Calculated properties

At the optB86b-vdW level, Ti4Co7Ni (P2/m) (at 5 GPa) shows a DOS near EF (about ±0.4 eV) of 1.370 states/eV per atom.
At the HSE12s level, cubic ordered Ta0.5Nb0.5W (Fm-3m, cubic) shows a DOS near EF (about ±0.4 eV) of 0.694 states/eV per atom.